Computed values

[r2SCAN+SOC] Ag2InGaTe2Se2 (C2) (remark: The undoped crystal's own electrons and holes change the coefficient by 10 μV/K or more up to 10¹⁸ per cm³ at 600 K and up to 10¹⁹ at 900 K, and the second set's often at heavier doping and lower temperature too. Those values, of which some even have their sign reversed, hang on the gap, and on giving electrons and holes the same relaxation time. r2SCAN usually makes a gap too narrow. HSE06 gives these bands a gap of 0.99 eV): intrinsic conductivity normalised by the relaxation time τ at 300 K = 2.6e-05 ×10¹⁸ per Ω m s, intrinsic conductivity normalised by the relaxation time τ at 600 K = 0.016 ×10¹⁸ per Ω m s, intrinsic conductivity normalised by the relaxation time τ at 900 K = 0.18 ×10¹⁸ per Ω m s
[r2SCAN+U and HSE06] BaCr2(P2O7)2 (P-1): static dielectric constant ε0 = 6.7
[r2SCAN meta-GGA] Ag3 Cu1 In2 (Pm), sheared by +0.75% between the [001] and [010] axes: mean NN distance = 2.854 Å, minimum first-shell distance around Ag = 2.835 Å, longest center-to-vertex distance in the Ag coordination polyhedron = 3.112 Å
[r2SCAN meta-GGA] Be4 Na10 O17 Si4 (P-43m): Froehlich coupling parameter of the electron polaron = 3.26, stabilisation energy of the electron polaron = 185 meV, effective mass of the electron polaron = 0.97 mₑ, Fröhlich polaron coupling constant for holes = 7.68, effective LO phonon energy ħω_LO = 54 meV
[r2SCAN meta-GGA] ScTi2ZnN (P4/mmm): mean ε2 over 800–2500 nm (interband only, no Drude term) = 20
[DFT-LDA] RuO2 (Pa-3): formation energy per atom = -1.36 eV atom⁻¹; vs experiment: RuO2 (P42/mnm): formation enthalpy = -72 kcal/mol (298 K)
[r2SCAN+SOC] Ge1 In2 S4 (C2/m) (remark: The undoped crystal's own electrons and holes change the coefficient by 10 μV/K or more up to 10¹⁹ per cm³ at 900 K, and the second set's often at heavier doping and lower temperature too. Those values hang on the gap, and on giving electrons and holes the same relaxation time. r2SCAN usually makes a gap too narrow. HSE06 gives these bands a gap of 1.15 eV): σ/τ in the direction of maximum conductivity at zero doping and T = 600 K = 0.0084 ×10¹⁸ per Ω m s, σ/τ in the direction of maximum conductivity at zero doping and T = 900 K = 0.18 ×10¹⁸ per Ω m s, undoped σ/τ along the second-best conducting axis at 600 K = 0.0065 ×10¹⁸ per Ω m s, undoped σ/τ along the second-best conducting axis at 900 K = 0.15 ×10¹⁸ per Ω m s, undoped electrical conductivity over relaxation time along the third principal axis at 600 K = 0.0029 ×10¹⁸ per Ω m s, undoped electrical conductivity over relaxation time along the third principal axis at 900 K = 0.070 ×10¹⁸ per Ω m s
[r2SCAN+U] RbTlNpBr6 (P-31c): magnitude of the Np spin magnetic moment with spin-orbit coupling = 2.84 Bohr magnetons, net μ_spin (SOC) = 2.88 μB per formula unit
[PET-MAD-S 1.6+D3(BJ) (machine-learned potential)] In4P3Sb (Amm2): average volume per atom = 27.4 Å3/atom
[GGA-PBEsol] Ba1 Mg1 Se2 (Cm): direction-averaged optical dielectric constant = 6.557, directionally averaged long-wavelength refractive index = 2.561
[r2SCAN+SOC] Cs1 Nb1 O8 P2 (C2/m), electrons as charge carriers: S (300 K, doping 1e+18 cm⁻³) = -604 μV K⁻¹, S (300 K, doping 1e+19 cm⁻³) = -407 μV K⁻¹, S (300 K, doping 1e+20 cm⁻³) = -217 μV K⁻¹, S (300 K, doping 1e+21 cm⁻³) = -86 μV K⁻¹
[r2SCAN+rVV10] As2 Ba1(011) slab (Pc), As termination above Ba and, on the other side, As termination above As: average surface energy = 0.65 J m⁻², mean tensile surface stress τ (in-plane average) = 0.5 N/m
[PET-OMat-S (machine-learned potential)] Hf1 Ni1 Ru1 Si2 (I-4m2): lowest zone-centre optic mode frequency (negative when imaginary) = 102.5 cm-1
[r2SCAN+rVV10] Ba8 Pd1 Zn2 (C2/m): ρλ product along the least favorable axis = 79.0 ×10⁻¹⁶ Ω m², transport spin polarisation = 6 %
[GGA-PBEsol] F6 Fe1 V1 (R-3), (0001) in-plane biaxial strain of +1%: lowest zone-centre optic mode frequency (negative when imaginary) = 27.22 cm-1
[r2SCAN+rVV10] amorphous Sn78Si22 oxide (remark: a learned potential made the glass): isochoric specific heat capacity from harmonic phonons at 500 K = 0.496 J/g·K, isochoric specific heat capacity from harmonic phonons at 600 K = 0.516 J/g·K
[r2SCAN meta-GGA] Ca4Pt2In5 (P2/m): imaginary part of the interband dielectric function at 3 eV = 6.9, imaginary part of the interband dielectric function at 5 eV = 4.2
[HSE06+SOC] Cu2 Hg1 S2 Se2 Sn1 (Fmm2), electrons as charge carriers: S (600 K, doping 1e+18 cm⁻³) = -291 μV K⁻¹, S (600 K, doping 1e+19 cm⁻³) = -129 μV K⁻¹, S (600 K, doping 1e+20 cm⁻³) = -54 μV K⁻¹
[r2SCAN meta-GGA] Hf1 O6 Se2 (P2_1/c), evaluated at temperature T = 300 K: κL along a = 1.5 W/m-K, LTC along the b-axis = 1.1 W/m-K, c-axis lattice thermal conductivity = 0.85 W/m-K
[r2SCAN+rVV10] Ga1 S1 (P-6m2): monolayer thickness t (top to bottom atomic plane) = 4.58 Å, layer strain upon isolation from the bulk = 0.0 %, stacking period per layer in the parent crystal = 7.76 Å, shortest interlayer contact distance d_min = 3.79 Å
[r2SCAN meta-GGA] TbFe2Al10 (Cmcm): ⟨V_Bader⟩(Tb) = 17.0 Å³, ⟨V_Bader⟩(Fe) = 26.9 Å³, ⟨V_Bader⟩(Al) = 12.9 Å³
[r2SCAN, Reuss's bound at 300 K] O7 Sc2 Ti2 (C2/m): Reuss bulk modulus KR at 300 K (r2SCAN) = 141.6 GPa
[r2SCAN with HSE06 band edges] Ni3Ru on amorphous Al2O3 (remark: a learned potential made the glass; doubtful): p-type Schottky barrier = 3.869 eV
[r2SCAN meta-GGA] Hf2 Te1 (C2/m), evaluated at temperature T = 300 K: median phonon mean free path for heat conduction = 37 nm, v_median of heat-carrying phonons = 1.7 km/s, median phonon lifetime (heat-carrying modes) = 19 ps
[r2SCAN+rVV10] As1 Ba1 O1 Sn1 (P6_3mc): absorption cross section per unit volume of a small sphere in water from 400 to 700 nm = 12 μm²/μm³, absorption cross section per unit volume of a small sphere in water from 700 to 1350 nm = 12 μm²/μm³
[r2SCAN meta-GGA] Ir1 Pt1 Rh1 Ti1 (Pmmm): principal component of the electric field gradient at the titanium site = 0.76 ×10²¹ V/m², EFG asymmetry parameter η at the Ti site = 0.08, absolute value of eQV_zz/h at the titanium nucleus = 4.55 MHz, Ti NQR frequency ν_NQR (highest line) = 0.974 MHz, principal component of the electric field gradient at the rhodium site = -2.21 ×10²¹ V/m², EFG asymmetry parameter η at the Rh site = 0.93
[r2SCAN+rVV10] ThNi2 (10-11) covered by LaRh (010): ideal work of separation = 1.98 J m⁻², shortest interatomic distance across the interface = 2.58 Å, contact potential difference V_CPD = -0.66 eV
[r2SCAN+rVV10] Hf2 Se6 Zr1 (C2/m): ionization potential (IP) of the isolated layer = 5.92 eV, χ (monolayer) = 5.04 eV, monolayer thickness t (top to bottom atomic plane) = 3.13 Å, layer strain upon isolation from the bulk = 0.0 %, stacking period per layer in the parent crystal = 6.36 Å, shortest interlayer contact distance d_min = 3.86 Å
[Boltzmann equation in the hybrid HSE06] Cu1 Li2 Sb1 (F-43m), temperature: 300: average κL at 300 K (HSE06, BTE) = 3.52 W/m-K, HSE06 Boltzmann-transport lattice thermal conductivity κl along the poorest-conducting direction at 300 K = 3.52 W/m-K, κL anisotropy (max/min) at 300 K from the HSE06 phonon BTE = 1.00, mean relative phonon linewidth at 300 K (HSE06) = 3.4 %, off-diagonal share of the lattice thermal conductivity at 300 K in an HSE06 BTE calculation = 7.06 %
[r2SCAN shifted to the HSE06 gap] PuHfO3 (Pnma): calculated E_onset − Eg = 0.06 eV, direct absorption edge (α = 10 μm⁻¹) = 1.58 eV, optical absorption coefficient for vertical transitions at a wavelength of 589 nm = 27 per μm, ideal solar cell efficiency for a 0.5 μm thick absorber with direct absorption only = 31.4 %
[r2SCAN meta-GGA] Co1 Pd8 Sc2 Ti1 (P4/mmm): average volume per atom = 15.1 Å3/atom
[r2SCANh] F6 N1 Nb1 O1 (P-1): net magnetization = 0.00 μB/atom